At the r2SCAN level, Li2CaIn (Fm-3m) shows a lightness (L*) of 74, an a* of -2, a b* of 1 and a CIELAB chroma of 2.
At the r2SCAN level, ZrAu$_5$ (P$\bar{6}$2m, no. 189) shows a lightness (L*) of 74, an a* of 0.00, a b* of 3 and a CIELAB chroma of 3.
At the r2SCAN+rVV10 level, CoAuTe$_4$ (C2/m, no. 12) shows a lightness (L*) of 84, an a* of 0.00, a b* of 5 and a CIELAB chroma of 5.
At the r2SCAN+rVV10 level, Y6SnTe5 (C2/m) shows a lightness (L*) of 61, an a* of -6, a b* of 1 and a CIELAB chroma of 6.
According to r2SCAN, Zr$_3$NbBi (C2/m, no. 12) has a lightness (L*) of 79, an a* of 1, a b* of 1 and a CIELAB chroma of 1.
At the r2SCAN level, MgZr$_5$Al$_3$ (P6$_3$/mcm, no. 193) shows a lightness (L*) of 78, an a* of -3, a b* of 1 and a CIELAB chroma of 3.
At the r2SCAN level, HfPt (Pnma) shows a lightness (L*) of 75, an a* of -3, a b* of 4 and a CIELAB chroma of 5.
At the r2SCAN level, Zr$_5$TaSb$_2$ (I4/mcm, no. 140) shows a lightness (L*) of 78, an a* of 0.00, a b* of 5 and a CIELAB chroma of 5.
According to r2SCAN, La$_2$AgZn$_3$Sn$_4$ (P$\bar{4}$m2, no. 115) has a lightness (L*) of 81, an a* of -1, a b* of 0.00 and a CIELAB chroma of 1.
At the r2SCAN level, Sr2AgGe3 (Fmmm) shows a lightness (L*) of 72, an a* of -2, a b* of -2 and a CIELAB chroma of 2.
According to r2SCAN, Y$_2$NiPd$_3$Al$_4$ (P$\bar{4}$m2, no. 115) has a lightness (L*) of 82, an a* of -1, a b* of 14 and a CIELAB chroma of 14.
According to r2SCAN+rVV10, Y$_6$GeSb$_2$Se$_3$ (C2/m, no. 12) has a lightness (L*) of 63, an a* of 2, a b* of -3 and a CIELAB chroma of 4.
According to r2SCAN, V$_4$As$_3$ (C2/m, no. 12) has a lightness (L*) of 74, an a* of 0.00, a b* of 3 and a CIELAB chroma of 3.
According to r2SCAN, Y3Cu3Zn8 (Immm) has a lightness (L*) of 83, an a* of 3, a b* of 9 and a CIELAB chroma of 10.
According to r2SCAN, Sr$_2$In$_4$Ga$_3$Al (P$\bar{4}$m2, no. 115) has a lightness (L*) of 82, an a* of 0.00, a b* of -3 and a CIELAB chroma of 3.
At the r2SCAN level, Ce$_2$VWN$_6$ (P2$_1$/c, no. 14) shows a lightness (L*) of 74, an a* of -1, a b* of 4 and a CIELAB chroma of 4.
According to r2SCAN, V$_2$NiRh$_3$ (Cmmm, no. 65) has a lightness (L*) of 87, an a* of 1, a b* of 0.00 and a CIELAB chroma of 1.
According to r2SCAN, La$_9$Al$_3$O$_2$ (P$\bar{3}$m1, no. 164) has a lightness (L*) of 82, an a* of 1, a b* of 1 and a CIELAB chroma of 1.
According to r2SCAN, InGa4Sn (P6/mmm) has a lightness (L*) of 90, an a* of 0.00, a b* of -3 and a CIELAB chroma of 3.
According to r2SCAN, ZrNb$_2$Pd$_9$ (I4/mmm, no. 139) has a lightness (L*) of 79, an a* of 1, a b* of -4 and a CIELAB chroma of 5.
At the r2SCAN+rVV10 level, Ti2Se2S (R-3m) shows a lightness (L*) of 68, an a* of 1, a b* of -1 and a CIELAB chroma of 1.
According to r2SCAN, Nb14WIn (P4/mmm) has a lightness (L*) of 82, an a* of 4, a b* of 6 and a CIELAB chroma of 7.
According to r2SCAN, Sc$_2$HfRu$_3$ (P4/mmm, no. 123) has a lightness (L*) of 73, an a* of -3, a b* of 4 and a CIELAB chroma of 6.
At the r2SCAN level, hexagonal Laves phase CaMg$_2$ shows a lightness (L*) of 90, an a* of 4, a b* of 6 and a CIELAB chroma of 7.
At the r2SCAN+rVV10 level, Sn3TeSe2 (Immm) shows a lightness (L*) of 86, an a* of -3, a b* of 1 and a CIELAB chroma of 3.
At the r2SCAN level, Y$_2$ScAlC (P4/mmm, no. 123) shows a lightness (L*) of 75, an a* of 2, a b* of -5 and a CIELAB chroma of 5.
At the r2SCAN level, Sr$_3$Y$_3$ScS$_8$ (R$\bar{3}$m, no. 166) shows a lightness (L*) of 37, an a* of -4, a b* of -9 and a CIELAB chroma of 10.
At the r2SCAN+U level, Sr$_2$FeO$_4$ (I4/mmm, no. 139) shows a lightness (L*) of 50, an a* of -3, a b* of -10 and a CIELAB chroma of 10.
According to r2SCAN+rVV10, La$_6$As$_3$Se$_2$S (C2/m, no. 12) has a lightness (L*) of 57, an a* of -10, a b* of -5 and a CIELAB chroma of 11.
According to r2SCAN, KAgF$_5$ (C2/m, no. 12) has a lightness (L*) of 68, an a* of 1, a b* of 7 and a CIELAB chroma of 7.
At the r2SCAN level, BaAu6Sn2 (P4/mmm) shows a lightness (L*) of 84, an a* of -2, a b* of -1 and a CIELAB chroma of 3.
At the r2SCAN level, CaCo$_4$Sn$_2$Ge$_4$ (I$\bar{4}$2m, no. 121) shows a lightness (L*) of 78, an a* of -1, a b* of 3 and a CIELAB chroma of 3.